Calculated properties

Ga3AlN4 in P3m1
functional: hybrid DFT (HSE06)
unit cell volume: 88.96 Å³
number of atoms in the cell: 8